DFT results

luzonite Ga0.75Al0.25As [P-43m, cubic] | r2SCAN meta-GGA | electronic dielectric permittivity εel (r2SCAN meta-GGA): 10.59
amorphous B65Na35 oxide | r²SCAN+rVV10 (remark: a learned potential made the glass) | longitudinal sound speed cL: 4.67 km/s | shear wave speed: 2.44 km/s
monoclinic thallium uranium chloride (Tl2UCl6) [P2_1/c, monoclinic] | r²SCAN+U | volume magnetization μ0M: 0.078 T
cooperite (PtS) | r2SCAN meta-GGA | electron band mass: 1.06 m₀
tetragonal gallium tantalum oxide (GaTaO4) [I4_1md, tetragonal] | r2SCAN meta-GGA | shear elastic modulus: 109 GPa | Young's modulus: 283 GPa | Poisson ratio: 0.30 | mass per unit volume: 8.03 g/cc | B: 231 GPa | universal anisotropy factor AU: 0.99
orthorhombic MgInNO [Pmc2_1, orthorhombic] | HSE06 hybrid DFT | volume per atom: 14 Å3/atom
HRhS2 [Pmn21], sheet, 3 layers | rVV10 | cleavage energy Ecl: 0.4 J/m²
hexagonal Ta-Ni compound Ta4Ni3 [P6/mmm, hexagonal] | r²SCAN+rVV10 | density of electronic states g(E) within roughly 0.2 eV on either side of the Fermi level: 0.832 states/eV per atom
Sr2Ir3Sn5 [Ibam] | r2SCAN meta-GGA | ρ × λ (worst axis): 40.2 ×10⁻¹⁶ Ω m²
orthorhombic AlAsTe [Pnma, orthorhombic] | HSE06+D3 (remark: relaxed again to a c axis 6% shorter than its try's) | HSE06 maximum zone-center phonon frequency without the non-analytical term correction: 439 cm^-1 | HSE06 intensity of the strongest IR band as a share of the total IR intensity: 39 % | HSE06 integrated intensity of the strongest infrared band: 275 km/mol per formula unit | summed intensity of all IR-active modes per unit volume with the HSE06 hybrid functional: 9.18 km/mol per Å³
trigonal rubidium actinium gold antimonide (RbAcAu2Sb2) [P-3m1, trigonal] | r²SCAN+rVV10 | reflectance trough wavelength: 510 nm | R_min at the reflectivity dip: 31 %
Sr2MnO3Cl [P4/nmm], (100) surface, 3.9 Å film | r2SCAN meta-GGA | average nearest-neighbour interatomic distance: 2.204 Å | geometric slab thickness excluding atomic radii: 3.172 Å | minimum atomic pair distance r_min: 1.852 Å
rhombohedral Mg-Cu-Zn compound MgCu2Zn4 [R-3m, rhombohedral], (0001)-oriented surface, slab thickness = 12.4 Å | WC (remark: doubtful: it includes the strain energy of another functional's geometry) | E_surf: 1.8 J/m²
hexagonal potassium magnesium iridium oxide (K3MgIr2O9) [P6_3/mmc, hexagonal] | r2SCAN meta-GGA | closest Ir–O contact distance: 1.84 Å | closest Mg–O contact distance: 2.07 Å | closest K–O contact distance: 2.82 Å
orthorhombic francium lanthanum fluoride (FrLaF4) [Pnma, orthorhombic], temperature: 300 K | r2SCAN meta-GGA | median free path ℓ of the phonons that carry heat: 11 nm | median velocity of the phonons responsible for heat conduction: 1.6 km/s | median relaxation time of heat-carrying phonons: 7.4 ps
Hg2CdS3 [Cc], electrons | r²SCAN + spin-orbit coupling (remark: The undoped crystal's own electrons and holes change the coefficient by 10 μV/K or more up to 10¹⁸ per cm³ at 600 K and up to 10¹⁸ at 900 K, and the second set's often at heavier doping and lower temperature too. Those values hang on the gap, and on giving electrons and holes the same relaxation time. r2SCAN usually makes a gap too narrow. HSE06 gives these bands a gap of 0.94 eV) | maximum PF/τ at 300 K: 0.84 ×10¹⁰ W/(m K² s) | maximum PF/τ at 600 K: 2.4 ×10¹⁰ W/(m K² s) | maximum PF/τ at 900 K: 4.7 ×10¹⁰ W/(m K² s)
monoclinic ordered SrHf0.5Zr0.5SeS2 [P2_1/m, monoclinic] | r²SCANh | volume per atom: 24 Å3/atom
orthorhombic La-Zn-Ga compound La3Zn4Ga4 [Immm, orthorhombic] | r2SCAN meta-GGA (remark: metallic, and in good metals electrons carry most of the heat) | ratio of bulk to shear moduli (K/G): 1.68 | longitudinal wave velocity: 4.43 km/s | speed of sound (transverse waves): 2.55 km/s | average speed of sound: 2.84 km/s | T_Debye: 302 K | amorphous limit of the lattice thermal conductivity: 0.68 W/m·K
Li2SnO3 [Cmmm] | WC | E_f: -1.9 eV atom⁻¹
Nb6RhSb [Pm-3] | r2SCAN meta-GGA | L*: 85 | a* coordinate in CIELAB color space: 1 | CIE b*: 4 | chroma (C*ab): 4
hexagonal zirconium thallium carbide (Zr2TlC) [P6_3/mmc, hexagonal] | r2SCAN meta-GGA | ρ × λ (worst axis): 71.5 ×10⁻¹⁶ Ω m²
V6PtAl [Pm-3] | HSE06 hybrid DFT | Poisson's ratio (Hill): 0.294 | aggregate compressional wave velocity VP: 6.619 km/s | transverse wave speed cT in a polycrystalline solid: 3.573 km/s | θD from the mean sound velocity: 499.5 K
SrPdPtSn2 [P4/nmm] | r2SCAN meta-GGA | hyperbolic bandwidth: 0.00 eV | average imaginary part of the interband relative permittivity (800–2500 nm): 36
Ac2CoSnO6 [C2/m] | HSE06 hybrid DFT | maximum magnitude of the atomic-sphere moment μ(Co): 2.62 Bohr magnetons
orthorhombic ordered HgSe0.75S0.25 [Pmn2_1, orthorhombic] | r²SCAN+rVV10 | photon-energy span of the hyperbolic band: 0.00 eV | chroma: 1 | CIELAB lightness: 61 | redness (a*): -1 | colour coordinate b*: -1 | integrated solar absorptance A_sol of an optically flat surface: 72 %
monoclinic SrCaMoAgO6 [Cm, monoclinic] | DFT (PBEsol) | density of electronic states g(E) within roughly 0.4 eV on either side of the Fermi level: 0.232 states/eV per atom
VIr2Zn2 [Cmmm] | r2SCAN meta-GGA | absolute value of the spin moment μS at the V site (SOC included): 0.59 Bohr magnetons
cubic rubidium strontium cadmium fluoride (Rb4SrCd3F12) [Im-3m, cubic] | r2SCAN meta-GGA | mean Rb Bader volume: 26.8 Å^3 | mean Sr Bader volume: 15.7 Å^3 | mean Cd Bader volume: 13.9 Å^3 | mean F Bader volume: 16.5 Å^3
orthorhombic calcium magnesium sulfide (Ca4MgS5) [Immm, orthorhombic] | r2SCAN meta-GGA | energy above the convex hull: 28 meV/atom | E_coh: 4.76 eV atom⁻¹ | mass per unit volume: 2.60 g/cc
triclinic C8H8EuNO9 [P-1, triclinic] | r²SCAN+rVV10 | hydrostatic pressure coefficient of the energy gap: 37.5 meV/GPa | computed band gap volume deformation potential: -0.90 eV | computed dE_g^dir/d ln V: -1.09 eV | slope of ln(magnetic moment) vs. ln(volume): 0.12 | B: 24.1 GPa
tetragonal sodium silver indium fluoride (NaAgInF6) [P4_2nm, tetragonal] | r2SCAN meta-GGA | net magnetization: 0.0 μB/atom
orthorhombic Cr-Ni-Ir compound CrNi14Ir [Amm2, orthorhombic] | r2SCAN meta-GGA | computed band gap including spin-orbit coupling: 0.00 eV